Calculated properties

glassy In2O3–Ga2O3–Al2O3 (59 mol% In2O3, 22 mol% Ga2O3, 19 mol% Al2O3) by r2SCAN+rVV10 (remark: a learned potential made the glass) -> mass density 5.876 g cm⁻³, elastic modulus (E) 111.406 GPa, cation coordination number (mean) 5.121, average bond length d_avg 2.042 angstrom, energy of formation from the elements -2.085 eV/atom